Computed values

## tetragonal AlN8Sc7 (space group P4/mmm, no. 123)
DFT (PBEsol) results
lowest optical phonon at the zone centre (negative if imaginary): -31.65 cm⁻¹

## LaSeO3F (space group P21/m)
SevenNet-l3i5+D3(BJ) (machine-learned potential) results
lowest optical phonon at the zone centre (negative if imaginary): 32.95 cm⁻¹

## orthorhombic Ni2Sc2Si (space group Immm, no. 71), (001) plane strained biaxially by -1.5%
hybrid DFT (HSE06) results
lowest optical phonon at the zone centre (negative if imaginary): 165.3 cm⁻¹

## rhombohedral Al4Cu (space group R-3m, no. 166)
DFT (r2SCAN) results
lowest optical phonon at the zone centre (negative if imaginary): 95.16 cm⁻¹

## trigonal AgCdLaSb2 (space group P3m1, no. 156), 4 GPa
DFT (PBEsol) results
lowest optical phonon at the zone centre (negative if imaginary): 47.64 cm⁻¹

## Hf3PAs (space group Cmcm)
DFT (PBEsol) results
lowest optical phonon at the zone centre (negative if imaginary): 34.97 cm⁻¹

## RbSbTe2 (space group R-3m)
PET-OMat-S (machine-learned potential) results
lowest optical phonon at the zone centre (negative if imaginary): 52.32 cm⁻¹

## V2SSe2Te (space group P3m1)
r2SCAN+rVV10 results
lowest optical phonon at the zone centre (negative if imaginary): 16.26 cm⁻¹

## tetragonal NbRuZr (space group I4mm, no. 107), fixed TaNbRu cell
DFT (r2SCAN) results
lowest optical phonon at the zone centre (negative if imaginary): 169.6 cm⁻¹

## orthorhombic CsHO (space group Cmc21, no. 36), (001) plane strained biaxially by +1.5%
MACE-MPA-0 (machine-learned potential) results
lowest optical phonon at the zone centre (negative if imaginary): 50.19 cm⁻¹

## tetragonal AlHf2Nb (space group P4/mmm, no. 123)
rev-vdW-DF2 results
lowest optical phonon at the zone centre (negative if imaginary): 125.8 cm⁻¹

## hexagonal Ga2Pt3Sr (space group P6/mmm, no. 191)
DFT (PBEsol) results
lowest optical phonon at the zone centre (negative if imaginary): 48.68 cm⁻¹

## tetragonal HfMoN6Ti4 (space group P4/mmm, no. 123)
DFT (PBEsol) results
lowest optical phonon at the zone centre (negative if imaginary): 66.58 cm⁻¹

## monoclinic Hf2S4Se2V (space group C2/m, no. 12)
rVV10 results
lowest optical phonon at the zone centre (negative if imaginary): 47.27 cm⁻¹

## CaZnAl (space group P4/nmm)
PET-OMAD-S (machine-learned potential) results
lowest optical phonon at the zone centre (negative if imaginary): 88.29 cm⁻¹

## tetragonal Cd2PbS2Te (space group I-4m2, no. 119), fixed Cd2HgS2Te cell
hybrid DFT (HSE06) results
lowest optical phonon at the zone centre (negative if imaginary): -36.26 cm⁻¹